Computed values

## Al$_2$O$_3$ [No. 36], (1 0 1)-oriented surface
r²SCAN results
remark: may be polar
E$_{surf}$: 1.4 J/m^2
experimental value: Al2O3 (phase not stated): mean surface energy = 0.9 J/m²